BaPdBi2 (Cmmm)
functional: r2SCAN+rVV10
permittivity at 633 nm (ε1): -0.73
permittivity at 633 nm (ε2): 16

orthorhombic In2Sn5 (Immm, orthorhombic)
functional: r²SCAN
permittivity at 633 nm (ε1): -37
permittivity at 633 nm (ε2): 24

tetragonal CaNi4Al8 (I4/mmm, tetragonal)
functional: r²SCAN
permittivity at 633 nm (ε1): 2.4
permittivity at 633 nm (ε2): 13

cubic ScCo3C (Pm-3m, cubic)
functional: r²SCAN
permittivity at 633 nm (ε1): 17
permittivity at 633 nm (ε2): 22

tetragonal Sc2AsO2 (I4/mmm, tetragonal)
functional: r²SCAN
permittivity at 633 nm (ε1): 0.83
permittivity at 633 nm (ε2): 0.49

Sc2CoGaC (P4/mmm)
functional: r²SCAN
permittivity at 633 nm (ε1): 2.7
permittivity at 633 nm (ε2): 20

cubic BaAgSi (P213, cubic)
functional: r²SCAN
permittivity at 633 nm (ε1): 10
permittivity at 633 nm (ε2): 15

monoclinic La3Ru2Ga3 (C2/m, monoclinic)
functional: r²SCAN
permittivity at 633 nm (ε1): -0.47
permittivity at 633 nm (ε2): 23

TiTc4Al (Cmmm)
functional: r²SCAN
permittivity at 633 nm (ε1): 22
permittivity at 633 nm (ε2): 38

tetragonal Sr2Mg4AlSn3 (P-4m2, tetragonal)
functional: r²SCAN
permittivity at 633 nm (ε1): 11
permittivity at 633 nm (ε2): 15

tetragonal LaY2In (P4/mmm, tetragonal)
functional: r²SCAN
permittivity at 633 nm (ε1): 0.13
permittivity at 633 nm (ε2): 19

beta-WB (Cmcm, orthorhombic)
functional: r²SCAN
permittivity at 633 nm (ε1): -8.5
permittivity at 633 nm (ε2): 26